Calculated properties

When tetragonal Ca₂Zn₄Ga₃Sn in P-4m2, #115 is calculated with r²SCAN, the E above hull is 44 meV per atom, the cohesion energy is 2.55 eV atom⁻¹, the electronic DOS g(EF) is 0.29 per eV per atom, the bare Sommerfeld coefficient is 6.9 mJ/(mol K²), the crystal density is 5.61 g/cm3 and the ΔHf (incl. SOC) is -0.368 eV atom⁻¹. We ran r²SCAN on tetragonal Nb₅Rh₄Ir in P4/mmm, #123 and found that its E above hull is 37 meV per atom, its cohesion energy is 6.59 eV atom⁻¹, its electronic DOS g(EF) is 0.80 per eV per atom, its bare Sommerfeld coefficient is 18.7 mJ/(mol K²), its crystal density is 11.32 g/cm3 and its ΔHf (incl. SOC) is -0.479 eV atom⁻¹. We ran r²SCAN on tetragonal NbNi₁₅Al₄ in P4/mmm, #123 and found that its E above hull is 1 meV per atom, its cohesion energy is 4.93 eV atom⁻¹, its electronic DOS g(EF) is 0.47 per eV per atom, its bare Sommerfeld coefficient is 22.0 mJ/(mol K²) and its crystal density is 8.04 g/cm3. When monoclinic AgNb₂Se₄S₂ in C2/m, #12 is calculated with r2SCAN+rVV10, the E above hull is 76 meV per atom, the cohesion energy is 4.46 eV atom⁻¹, the electronic DOS g(EF) is 0.56 per eV per atom, the bare Sommerfeld coefficient is 11.79 mJ/(mol K²) and the crystal density is 5.73 g/cm3. When monoclinic La₄N₂Te₂Se in C2/m, #12 is calculated with r2SCAN+rVV10, the 50 K vibrational entropy is 46.8 J/(mol K), the 100 K vibrational entropy is 128.7 J/(mol K), the 200 K vibrational entropy is 246.6 J/(mol K), the 298 K vibrational entropy is 325.8 J/(mol K), the 600 K vibrational entropy is 475.2 J/(mol K) and the 1000 K vibrational entropy is 588.6 J/(mol K). We ran r²SCAN on Zr2AsN in P63/mmc and found that its E above hull is 106 meV per atom, its cohesion energy is 6.30 eV atom⁻¹, its electronic DOS g(EF) is 0.17 per eV per atom, its bare Sommerfeld coefficient is 1.60 mJ/(mol K²) and its crystal density is 7.11 g/cm3. When 4H-stannic sulfide (SnS2) is calculated with r2SCAN+rVV10, the 50 K vibrational entropy is 9.0 J/(mol K), the 100 K vibrational entropy is 26.7 J/(mol K), the 200 K vibrational entropy is 61.2 J/(mol K), the 298 K vibrational entropy is 87.0 J/(mol K), the 600 K vibrational entropy is 136.5 J/(mol K) and the 1000 K vibrational entropy is 174.3 J/(mol K). In the lab, SnS2 (berndtite, P-3m1) shows a standard entropy of 20.9 cal/(mol K) (298 K). We ran r²SCAN on W2Ga5 in P4/mbm and found that its isochoric heat capacity CV at T = 50 K is 56.0 J/(mol K), its isochoric heat capacity CV at T = 100 K is 119.0 J/(mol K), its isochoric heat capacity CV at T = 200 K is 156.8 J/(mol K), its isochoric heat capacity CV at T = 298 K is 165.9 J/(mol K), its isochoric heat capacity CV at T = 600 K is 172.2 J/(mol K) and its isochoric heat capacity CV at T = 1000 K is 173.6 J/(mol K). When cubic CaYZnAl in F-43m, #216 is calculated with r²SCAN, the E above hull is 71 meV per atom, the cohesion energy is 3.14 eV atom⁻¹, the electronic DOS g(EF) is 0.42 per eV per atom, the bare Sommerfeld coefficient is 3.96 mJ/(mol K²) and the crystal density is 3.83 g/cm3. We ran PBEsol+DMFT on D022 niobium trialuminide (NbAl3) (under +2.25% shear between [100] and [001]) and found that its electronic specific heat coefficient is 1.536 mJ/(mol K²). We ran r2SCAN+rVV10, harmonic on monoclinic Hg₂CdS₃ in Cc, #9 and found that its r2SCAN ratio of the top to the bottom of the first phonon gap (1 if gapless) is 1.57, its DFT-r2SCAN zero point energy is 29.1 meV per atom and its harmonic vibrational entropy at 298 K from r2SCAN is 254.4 J/(mol K). We ran r2SCAN+U on monoclinic Sr₃TiTa₂O₉ in C2/m, #12 and found that its electronic DOS g(EF) is 0.14 per eV per atom, its bare Sommerfeld coefficient is 5.0 mJ/(mol K²), its crystal density is 7.00 g/cm3 and its ΔHf (incl. SOC) is -3.341 eV atom⁻¹. When hexagonal La₃PdSn₃Ge₂ in P-62m, #189 is calculated with r²SCAN, the E above hull is 82 meV per atom, the cohesion energy is 4.51 eV atom⁻¹, the electronic DOS g(EF) is 0.48 per eV per atom, the bare Sommerfeld coefficient is 10.17 mJ/(mol K²), the crystal density is 7.39 g/cm3 and the ΔHf (incl. SOC) is -0.800 eV atom⁻¹. When tetragonal TiV₂Pd in P4₂/mmc, #131 is calculated with r²SCAN, the E above hull is 65 meV per atom, the cohesion energy is 4.75 eV atom⁻¹, the electronic DOS g(EF) is 0.90 per eV per atom, the bare Sommerfeld coefficient is 8.52 mJ/(mol K²) and the crystal density is 7.30 g/cm3. When monoclinic Ca₂Pd₂Al in C2/c, #15 is calculated with r²SCAN, the isochoric heat capacity CV at T = 50 K is 40.0 J/(mol K), the isochoric heat capacity CV at T = 100 K is 84.0 J/(mol K), the isochoric heat capacity CV at T = 200 K is 111.0 J/(mol K), the isochoric heat capacity CV at T = 298 K is 118.0 J/(mol K), the isochoric heat capacity CV at T = 600 K is 123.0 J/(mol K) and the isochoric heat capacity CV at T = 1000 K is 124.0 J/(mol K). We ran r2SCAN+rVV10 on amorphous Si87B13 oxide (remark: a learned potential made the glass; the cells have voids) and found that its vibrational entropy at 300 K is 1.66 k_B per atom and its zero-point vibrational energy is 108 meV per atom.